| Compound | Symmetry | Functional | Remark | Result |
|---|---|---|---|---|
| orthorhombic LiTiO(PO4) | - | r2SCAN | - | shortest P–O bond length 1.53 Å; shortest Ti–O bond length 1.72 Å; shortest Li–O bond length 2.05 Å |
| NiSeO2 | Pm, #6 | HSE06 | - | max. abs. magnetic moment per Ni atom (within atomic spheres) 1.67 μB; max. abs. magnetic moment per O atom (within atomic spheres) 0.19 μB |
| In3Te4 | R-3m | the RPA on formation and cohesion (on r2SCAN's orbitals) | from fcc In | compound formation energy from RPA total energies -0.36 eV/atom |
| AlSbI6 | C2/m, #12 | r2SCAN+rVV10 | - | mean net atomic charge of Al from Bader analysis 2.18 e; mean net atomic charge of Sb from Bader analysis 1.01 e; mean net atomic charge of I from Bader analysis -0.53 e |